* Ga2GeO4 (Ama2, No. 40), at a temperature of 300 K: DFT-r2SCAN frequency below which heat is carried (50%) 49 cm-1, frequency below which heat is carried (90%) 118 cm-1